{"compound": "monoclinic yttrium zinc gallium oxide YZnGaO₄", "space_group": "#14", "method": "DFT (r2SCAN)", "D_calc [g/cc]": 5.60, "E_compound − E_competing phases [meV atom⁻¹]": 42, "atomization energy per atom [eV per atom]": 5.42}
{"compound": "monoclinic barium lanthanum tantalum oxide Ba₂LaTaO₆", "space_group": "#12", "system": "antisite barium on the lanthanum sublattice", "method": "hybrid DFT (HSE06)", "(−1/+1) level relative to the valence band maximum [eV]": 0.97, "(−1/+1) level's depth below the conduction band minimum [eV]": 4.12}
{"compound": "monoclinic hafnium triselenide (001)/triclinic In₄Sn₃O₁₂(001) interface", "method": "r2SCAN+rVV10 with HSE06 band edges", "valence-band edge of HfSe₃ above that of In₄Sn₃O₁₂ [eV]": 2.10, "conduction-band edge of HfSe₃ above that of In₄Sn₃O₁₂ [eV]": 0.15}
{"compound": "tetragonal cobalt manganese silicide Co₂MnSi", "space_group": "#123", "method": "DFT (r2SCAN)", "modulus of rigidity [GPa]": 127, "modulus of elasticity [GPa]": 322}
{"compound": "Hg4CdSe4Te", "space_group": "Imm2", "method": "optPBE-vdW", "ΔHf [eV per atom]": -0.2}
{"compound": "monoclinic SrP₂S₆", "space_group": "#15", "method": "hybrid DFT (HSE06)", "calculated E_gap [eV]": 3.0}
{"compound": "(110) monoclinic intermetallic Rh₂Ga₅ surface", "space_group": "#15", "method": "DFT (r2SCAN)", "vacuum work function [eV]": 4.4}
{"compound": "orthorhombic Rh₂GeSb", "space_group": "#26", "method": "DFT (r2SCAN)", "ΔHf [eV per atom]": -0.6}
{"compound": "RbScInTe3", "space_group": "P21/m", "method": "r2SCAN+rVV10", "magnitude of CQ(Sc) [MHz]": 5.90, "highest nuclear quadrupole resonance frequency of scandium [MHz]": 1.24, "Vzz(In) [×10²¹ V/m²]": 3.06, "ηQ(In)": 0.60, "magnitude of CQ(In) [MHz]": 57.1, "highest nuclear quadrupole resonance frequency of indium [MHz]": 9.23}
{"compound": "monoclinic sodium bismuth oxide Na₃BiO₄", "space_group": "#13", "system": "hole-type charge carriers", "method": "HSE06 with spin–orbit coupling", "thermopower at 300 K for a doping level of 1e+18 cm⁻³ [μV K⁻¹]": 662, "thermopower at 300 K for a doping level of 1e+19 cm⁻³ [μV K⁻¹]": 463, "thermopower at 300 K for a doping level of 1e+20 cm⁻³ [μV K⁻¹]": 268}
{"compound": "2D heterostructure PtTeSe/PtSeTe", "method": "r2SCAN+rVV10", "binding energy per unit area [meV/Å²]": 15.3, "separation between the two sheets [angstrom]": 3.51, "interface dipole energy [eV]": 0.328}
{"compound": "orthorhombic InCl₂F", "space_group": "#71", "method": "r2SCAN+rVV10 shifted to the HSE06 gap", "refractive index extrapolated to infinite wavelength": 1.75, "electronic dielectric constant": 3.05, "refractive index at 589 nm": 1.77, "static electronic birefringence": 0.176, "Δn at 589 nm": 0.191, "Abbe value": 39}